- Ca2MgPtPd in Imm2: SevenNet-l3i5 (machine-learned potential) unit cell volume (10 atoms) 227.7 Å³, volume per atom 22.77 Å³
- BeAuF7 in P3: r2SCAN+rVV10 unit cell volume 127.8 Å³, number of atoms in the cell 9, volume per atom 14.20 Å³
- Nb2MoAl in P4/mmm: DFT (r2SCAN) unit cell volume 67.36 Å³, number of atoms in the cell 4
- Ta2Mo3 in I4/mmm: HSEsol unit cell volume (Z = 2) 159.9 Å³
- Ti5Zn4Al in P4/mmm: PET-OMat-S (machine-learned potential) unit cell volume 156.8 Å³, number of formula units Z 1
- B3PAsSb in Imm2: PET-OMat-S (machine-learned potential) unit cell volume 174.8 Å³, number of formula units Z 2
- α-BiFeO3: PBE+D3 unit cell volume (hexagonal axes) 372.6 Å³, number of formula units Z 6
- PrPdGa in Pnma: DFT (r2SCAN) unit cell volume (12 atoms) 254.5 Å³
- Fe4Ni3 in I4/mmm: EAM (force field) (remark: doubtful: it relaxed to a cell whose proportions differ from the given one's by over 8%) unit cell volume (Z = 2) 162.3 Å³
- La4O4Se3 in C2/m: r2SCAN+rVV10 unit cell volume 457.4 Å³, number of atoms in the cell 22
- Na2Pd3O4 in Immm: BLYP unit cell volume 238.4 Å³, number of atoms in the cell 18, volume per atom 13.24 Å³
- Sr3Se2Te in P-3m1: PET-OMAD-S (machine-learned potential) unit cell volume 190.2 Å³, number of atoms in the cell 6
- NbMoAuAl5 in Pmm2: DFT (LDA) unit cell volume (8 atoms) 121.0 Å³, volume per atom 15.13 Å³
- VFeCoBe in F-43m: DFT (r2SCAN) unit cell volume 160.6 Å³, number of atoms in the cell 16
- B4NAs2Bi in I-4: SevenNet-l3i5 (machine-learned potential) unit cell volume (16 atoms) 219.7 Å³
- Cs2ZrF6 in P-3m1: DFT (PBEsol) unit cell volume 173.3 Å³, number of formula units Z 1, volume per atom 19.25 Å³
- YScPdCu in F-43m: HISS unit cell volume (16 atoms) 314.2 Å³
- LaNiGeN in P4/nmm: DFT (r2SCAN) unit cell volume 128.1 Å³, number of atoms in the cell 8
- Pr2Ni5B4 in C2/m: DFT (r2SCAN) unit cell volume 273.9 Å³, number of formula units Z 2
- HgSO4 in Pmn2_1: HSEsol unit cell volume (12 atoms) 150.5 Å³, volume per atom 12.54 Å³
- VNbO4 in I-4m2: CHGNet 0.3.0 (machine-learned potential) unit cell volume (Z = 2) 153.7 Å³
- tetragonal TaRu: DFT (PBE) unit cell volume (2 atoms) 31.99 Å³
- Fr2ThSe3 in C2/m: r2SCAN+rVV10 unit cell volume 931.0 Å³, number of atoms in the cell 24
- Ti2NbVSi8 in C222: PET-OMAD-S (machine-learned potential) unit cell volume 326.8 Å³, number of atoms in the cell 24